Computed values

a learned potential (on structures that it relaxed and DFT didn't) run on Na2LiAlF6 in P21/c, ion: Na, by: vacancy, directions: 1 finished: MLIP migration energy for vacancy-mediated Na diffusion along the most favorable pathway = 1.10 eV